| compound | space group | method | cell volume V [Å³] | number of atoms in the cell |
|---|---|---|---|---|
| GdCsO2 | No. 194 | MACE-MPA-0 (machine-learned potential) | 155.3 | 8 |